DFT results

## Gd2Hf3 intermetallic [Cmcm]
DFT (r2SCAN) results
formation energy: 0.1 eV per atom

## In2Al5N4As3 [Cm]
OFR2 results
formation energy: -0.6 eV per atom

## Ag2CdSiTe2Se2 [C2]
r2SCAN+rVV10 results
formation energy: -0.3 eV per atom

## RbAg3HfS4 [P-43m]
r2SCAN+rVV10 results
formation energy: -0.9 eV per atom

## TiW [P42/mmc]
DFT (r2SCAN) results
formation energy: 0.0 eV per atom

## NaBaSrO6I [R3]
DFT (r2SCAN) results
formation energy: -1.8 eV per atom

## Ni7Co [R-3m]
DFT (PBEsol) results
formation energy: 0.1 eV per atom

## VRuCo2 intermetallic [P4/mmm]
DFT (r2SCAN) results
formation energy: 0.0 eV per atom